[DFT-r2SCAN] monoclinic aluminium niobate (C2/m, monoclinic), evaluated at temperature T = 600 K: phonon frequency below which 50% of the heat is carried for a grain size of 100 nm = 105 cm-1, phonon frequency below which 90% of the heat is carried for a grain size of 100 nm = 368 cm-1
[DFT-r2SCAN] chalcocyanite (copper(II) sulfate), evaluated at temperature T = 300 K: phonon frequency below which 50% of the heat is carried for a grain size of 100 nm = 71 cm-1, phonon frequency below which 90% of the heat is carried for a grain size of 100 nm = 226 cm-1
[DFT-r2SCAN] antifluorite magnesium stannide (Fm-3m, cubic), evaluated at temperature T = 300 K: phonon frequency below which 50% of the heat is carried for a grain size of 100 nm = 76 cm-1, phonon frequency below which 90% of the heat is carried for a grain size of 100 nm = 201 cm-1
[DFT-r2SCAN] BaY₂F₈ (BYF) (P4/mmm, tetragonal), evaluated at temperature T = 300 K: phonon frequency below which 50% of the heat is carried for a grain size of 100 nm = 75 cm-1, phonon frequency below which 90% of the heat is carried for a grain size of 100 nm = 243 cm-1